| Formula | Symmetry | Theory | Energy above the hull (EAH) [meV per atom] | Cohesive energy Ec [eV per atom] | D(EF) [per eV per atom] | Sommerfeld parameter γ from the bare DOS at EF [mJ/(mol K²)] | Mass per unit volume [g/cm3] |
|---|---|---|---|---|---|---|---|
| YPd5P | P4/mmm, No. 123 | DFT-r2SCAN | 11 | 4.78 | 0.32 | 5.32 | 9.53 |